Simulation summary

orthorhombic Cu6Zn5 in #71; r²SCAN; energy above the convex hull: 85 meV atom⁻¹; cohesive energy (E_coh): 2.81 eV atom⁻¹; density of states at the Fermi level: 0.24 per eV per atom; γ_bare: 6.2 mJ/(mol K²); density: 8.36 g/cm^3
orthorhombic Sc6Ni18Ge11 in #71; r²SCAN; energy above the convex hull: 0.0 meV atom⁻¹; cohesive energy (E_coh): 4.88 eV atom⁻¹; density of states at the Fermi level: 0.45 per eV per atom; γ_bare: 36.8 mJ/(mol K²); density: 7.67 g/cm^3
orthorhombic HgBePO4 in #33; r²SCAN; energy above the convex hull: 6 meV atom⁻¹; cohesive energy (E_coh): 4.88 eV atom⁻¹; density of states at the Fermi level: 0.04 per eV per atom; γ_bare: 0.63 mJ/(mol K²); density: 5.93 g/cm^3; formation energy with SOC: -2.160 eV atom⁻¹
tetragonal CaGaSn2 in #139; r²SCAN; energy above the convex hull: 128 meV atom⁻¹; cohesive energy (E_coh): 3.18 eV atom⁻¹; density of states at the Fermi level: 0.43 per eV per atom; γ_bare: 4.04 mJ/(mol K²); density: 5.84 g/cm^3; formation energy with SOC: -0.318 eV atom⁻¹
tetragonal ScHf2Sn2 in #127; r²SCAN; energy above the convex hull: 135 meV atom⁻¹; cohesive energy (E_coh): 5.06 eV atom⁻¹; density of states at the Fermi level: 0.72 per eV per atom; γ_bare: 8.45 mJ/(mol K²); density: 9.42 g/cm^3; formation energy with SOC: -0.408 eV atom⁻¹
monoclinic Fe3Pd4Cu2 in #12; r²SCAN; energy above the convex hull: 63 meV atom⁻¹; cohesive energy (E_coh): 4.33 eV atom⁻¹; density of states at the Fermi level: 0.53 per eV per atom; γ_bare: 11.34 mJ/(mol K²); density: 9.90 g/cm^3
monoclinic Y6C2Se2S in #12; r²SCAN; energy above the convex hull: 12 meV atom⁻¹; cohesive energy (E_coh): 5.81 eV atom⁻¹; density of states at the Fermi level: 0.30 per eV per atom; γ_bare: 7.8 mJ/(mol K²); density: 5.11 g/cm^3
tetragonal SrAg2GaSn in #107; r²SCAN; energy above the convex hull: 30 meV atom⁻¹; cohesive energy (E_coh): 3.08 eV atom⁻¹; density of states at the Fermi level: 0.41 per eV per atom; γ_bare: 4.85 mJ/(mol K²); density: 6.91 g/cm^3; formation energy with SOC: -0.359 eV atom⁻¹